First-principles data

According to r2SCAN+rVV10 with HSE06 band edges, a Te_i center in monoclinic In2 Se1 Te2 in Cc, #9 (optimal growth conditions for forming the defect) has a formation energy in the +2 charge state with the Fermi level at the valence band maximum of 0.36 eV, a formation energy in the +1 charge state with the Fermi level at the valence band maximum of 0.66 eV, a formation energy in the 0 charge state with the Fermi level at the valence band maximum of 1.39 eV, a formation energy in the -1 charge state with the Fermi level at the valence band maximum of 3.17 eV and a formation energy in the -2 charge state with the Fermi level at the valence band maximum of 4.76 eV. At the r2SCAN with HSE06 band edges level, Se on S's site in Cu2CdGeSe3S in Cm (in the growth that favours it most) shows a formation energy in the 0 charge state with the Fermi level at the valence band maximum of -0.05 eV. According to r2SCAN+rVV10 with HSE06 band edges, a Te_As center in tetragonal As2 Ba1 Ge2 in P4_2mc, #105 (optimal growth conditions for forming the defect) has a formation energy in the +1 charge state with the Fermi level at the valence band maximum of 1.14 eV and a formation energy in the 0 charge state with the Fermi level at the valence band maximum of 1.83 eV. At the r2SCAN with HSE06 band edges level, a H_i center in orthorhombic Ag2 Er1 Se4 Tb1 in Cmm2, #35 (optimal growth conditions for forming the defect) (remark: further charges may be stable) shows a formation energy in the +1 charge state with the Fermi level at the valence band maximum of 1.06 eV and a formation energy in the -1 charge state with the Fermi level at the valence band maximum of 3.17 eV. At the r2SCAN with HSE06 band edges level, a Fe_Zn center in stannite-type Cu2ZnSiS4 (optimal growth conditions for forming the defect) (remark: further charges may be stable) shows a formation energy in the +1 charge state with the Fermi level at the valence band maximum of -0.37 eV, a formation energy in the 0 charge state with the Fermi level at the valence band maximum of -0.08 eV and a formation energy in the -1 charge state with the Fermi level at the valence band maximum of 1.96 eV. At the r2SCAN with HSE06 band edges level, Ga on Be's site in Be2C in Fm-3m (in the growth that favours it most) shows a formation energy in the +1 charge state with the Fermi level at the valence band maximum of 2.09 eV and a formation energy in the 0 charge state with the Fermi level at the valence band maximum of 3.98 eV. According to r2SCAN with HSE06 band edges, Ca on Ta's site in Ca4Ta2O9 in P21/c (site 4e at 0.33 0.51 0.16, in the growth that favours it most) has a formation energy in the +2 charge state with the Fermi level at the valence band maximum of 1.34 eV, a formation energy in the 0 charge state with the Fermi level at the valence band maximum of 4.31 eV, a formation energy in the -1 charge state with the Fermi level at the valence band maximum of 5.77 eV, a formation energy in the -2 charge state with the Fermi level at the valence band maximum of 8.12 eV and a formation energy in the -3 charge state with the Fermi level at the valence band maximum of 10.29 eV. At the r2SCAN with HSE06 band edges level, a H_i center in columbite-type ZnV2O6 (optimal growth conditions for forming the defect) shows a formation energy in the +1 charge state with the Fermi level at the valence band maximum of -2.18 eV and a formation energy in the 0 charge state with the Fermi level at the valence band maximum of 0.45 eV. At the r2SCAN+rVV10 with HSE06 band edges level, S vacancy in Cu2HgSiTe3S in Cm (in the growth that favours it most) shows a formation energy in the 0 charge state with the Fermi level at the valence band maximum of 1.05 eV, a formation energy in the -1 charge state with the Fermi level at the valence band maximum of 1.88 eV and a formation energy in the -2 charge state with the Fermi level at the valence band maximum of 2.72 eV. According to r2SCAN with HSE06 band edges, a Ge_i center in α-cristobalite GeO2 in P4_12_12, #92 (optimal growth conditions for forming the defect) (remark: further charges may be stable) has a formation energy in the +4 charge state with the Fermi level at the valence band maximum of -5.98 eV, a formation energy in the +3 charge state with the Fermi level at the valence band maximum of -5.27 eV, a formation energy in the +2 charge state with the Fermi level at the valence band maximum of -4.74 eV and a formation energy in the 0 charge state with the Fermi level at the valence band maximum of 3.10 eV. According to r2SCAN+rVV10 with HSE06 band edges, a Va_In center in cubic Al1 In7 P8 in F-43m, #216 (4a site (0, 0, 0), most favorable growth conditions for the defect) (remark: further charges may be stable) has a formation energy in the +1 charge state with the Fermi level at the valence band maximum of 1.36 eV, a formation energy in the 0 charge state with the Fermi level at the valence band maximum of 2.74 eV, a formation energy in the -1 charge state with the Fermi level at the valence band maximum of 4.03 eV, a formation energy in the -2 charge state with the Fermi level at the valence band maximum of 5.78 eV and a formation energy in the -3 charge state with the Fermi level at the valence band maximum of 6.23 eV. According to r2SCAN+rVV10 with HSE06 band edges, a Va_K center in rhombohedral K1 Nd1 S2 in R-3m, #166 (optimal growth conditions for forming the defect) (remark: further charges may be stable) has a formation energy in the +1 charge state with the Fermi level at the valence band maximum of 1.44 eV and a formation energy in the -1 charge state with the Fermi level at the valence band maximum of 2.26 eV.